| Formula | Symmetry | System | Theory | Remark | Result |
|---|---|---|---|---|---|
| O4TiW | Cmmm | - | r²SCAN+U | - | maximum integrated spin magnetization within an atomic sphere 0.87 μB |
| CaO6Si2Zn clinopyroxene | - | - | PBE0 | - | calculated Eg^dir 7.08 eV; crystal density 3.82 g/cm^3; ΔE vs. competing phases 31 meV atom⁻¹ |
| Ir9Sc2Ta | P4/mmm | - | r²SCAN | - | formation enthalpy -0.69 eV/atom |
| Al10O48Si14Sr5 | P1 | - | HSE | - | calculated Eg^dir 6.12 eV; calculated band gap in the presence of spin-orbit coupling 6.13 eV |
| AgS7SiSm3 | P6_3 | - | r²SCAN | - | modulus of elasticity in shear 37.4 GPa; E-modulus 96.0 GPa; Poisson's ratio 0.28; crystal density 5.23 g/cm^3; bulk modulus −V(∂P/∂V) 73.4 GPa; universal elastic anisotropy (AU) 0.04 |
| Fm-3m Pt(111) on I4/mmm In(101), fit 4 | - | - | r²SCAN+rVV10 | - | work of separation 3.23 J/m²; minimum atom–atom distance between film and substrate 2.60 angstrom; work function difference (Pt minus In) 1.90 eV |
| As4In2Sr3 | Pnnm | - | r²SCAN+rVV10 | - | vibrational Helmholtz free energy at 50 K 23 meV atom⁻¹; vibrational Helmholtz free energy at 100 K 17 meV atom⁻¹; vibrational Helmholtz free energy at 200 K -7 meV atom⁻¹; vibrational Helmholtz free energy at 298 K -43 meV atom⁻¹; vibrational Helmholtz free energy at 600 K -197 meV atom⁻¹; vibrational Helmholtz free energy at 1000 K -462 meV atom⁻¹ |
| B2 CaCd | Pm-3m | - | r²SCAN | - | dip position in the reflection spectrum 640 nm; reflectivity at the bottom of the spectral dip 33 % |
| F6InKPb | Imma | - | r²SCAN | - | electron effective mass for density of states calculations 1.0 m_0; effective density of states for electrons at T = 300 K 2.6e+19 cm⁻³; energy offset of the second conduction band from the first 1.16 eV; effective mass (holes) 3.5 m_0; hole DOS mass mdh 7.9 m_0; hole effective density of states (Nv) at 300 K 5.6e+20 cm⁻³ |
| CuHg2InS4 | Pmn2_1 | point defect H_i | r²SCAN with HSE06 band edges | - | (+/0) donor level above the valence band 0.72 eV; (+/0) donor level below the conduction band 0.00 eV |
| MgAg5 | F-43m | - | HISS | - | wavenumber of the lowest-lying optical phonon at the Brillouin zone centre (negative if imaginary) -32.41 cm^-1 |
| OTi5 | C2/c | (21-1) slab | r²SCAN | - | electron work function 3.45 eV |
| orthorhombic FeNdO3 | - | (120) slab | r²SCAN+U | - | surface energy 1.46 J/m² |
| La2MgNiO6 | R-3 | point defect V_O | HSE | further charges may be stable | (2+/+) double donor level above the valence band 0.55 eV; (2+/+) double donor level below the conduction band 2.13 eV |
| P3PmZn3 | P6_3/mmc | - | r²SCAN | - | me* 0.47 m_0 |
| Br6CdKPu | P-31c | - | r²SCAN+U | - | convex hull distance ΔE_hull 23 meV atom⁻¹; crystal density 4.39 g/cm^3 |
| As2PtSi3 | P1 | point defect Ge_As, site 1a: 0.44 0.69 0.31 | r²SCAN with HSE06 band edges | - | (0/−) acceptor level above the valence band 0.01 eV; (0/−) acceptor level below the conduction band 0.75 eV |
| SnP15 | P-1 | - | r²SCAN+rVV10 | - | Vzz(Sn) -10.0 ×10²¹ V/m²; EFG asymmetry parameter η at the Sn site 0.46 |
| N2Ra | C2/c | (010) in-plane biaxial strain of -0.75% | TASK | - | density of states N(E) averaged over approximately EF ± 0.2 eV 0.595 states/eV per atom |
| Ba2Zn2SiSn | P-6m2 | - | r²SCAN | - | wavenumber of the lowest-lying optical phonon at the Brillouin zone centre (negative if imaginary) 61.72 cm^-1 |
| Y3TaO7 | C2221 | Ta on Y's site, site 8c at 0.23 0.27 0.26 | HSE | further charges may be stable | (3−/4−) transition level above the valence band 4.41 eV; (3−/4−) transition level below the conduction band 0.73 eV |
| Cu3AsS0.417Se3.583 | I-42m | chemically disordered alloy | r²SCAN | - | atomic volume 21.1 Å3/atom |
| Ti2W | P2_1/m | - | r²SCAN | - | Ti 3d partial density of states at the Fermi level per eV per Ti atom 1.19; W 5d partial density of states at the Fermi level per eV per W atom 0.62 |
| Co2HoIn | Pmma | - | r²SCAN | - | average Bader charge of Ho 1.45 e; average Bader charge of Co -0.41 e; average Bader charge of In -0.63 e |
| Cd5MgS6 | P3m1 | point defect V_Cd⁰ (site 3 of 5), cell size N_atoms = 48 | DD-r²SCANH | - | calculated largest energy gap near the Fermi level 2.040 eV; calculated occupied-unoccupied gap 0.437 eV; net spin magnetization integrated over the cell 2 μB; maximum spin magnetic moment on a single atom 0.419 μB |
| Pt4Rh5Zn | Pmmm | - | r²SCAN | - | abs. cross section per particle volume (small sphere in water, 400–700 nm) 9.2 μm²/μm³; abs. cross section per particle volume (small sphere in water, 700–1350 nm) 1.7 μm²/μm³ |
| O5PPdSr | C2/c | - | r²SCAN | - | ħω_p 1.72 eV; rms electron group velocity at EF 2.17 ×10⁵ m/s; figure of merit ρ0λ 48.5 ×10⁻¹⁶ Ω m²; plasma frequency along the direction where it is lowest 0.30 eV; maximum Drude plasma frequency 2.93 eV; ρλ product along the best axis 18.2 ×10⁻¹⁶ Ω m² |
| PdSbSr | P-6m2 | +1% [1-100] uniaxial strain | LAK | - | density of states N(E) averaged over approximately EF ± 0.2 eV 0.509 states/eV per atom; average electron speed at the Fermi level 6.006 10⁵ m/s; E_strained − E_unstrained 0.714 meV atom⁻¹; uniaxial stress (tension positive) 0.858 GPa |
| amorphous As49Sb16S22Se13 | - | - | r²SCAN | a learned potential made the glass | ε(0) 18.629 |
| Al4ScY5 | P4/mmm | (110) slab, 10.1 Å slab | HSE12 | - | density of states N(E) averaged over approximately EF ± 0.2 eV 0.441 states/eV per atom |
| Ba3MnAmS6 | R-3c | - | HSE | - | calculated spin-resolved band gap (one channel) 3.19 eV |
| MgSiAsP | Cc | - | r²SCAN shifted to the HSE06 gap | - | refractive index at 589 nm in a direction 4° from the a axis 3.13; nb(589 nm) 3.14; 589 nm index of refraction with vibration direction nearly normal to (001) 3.20 |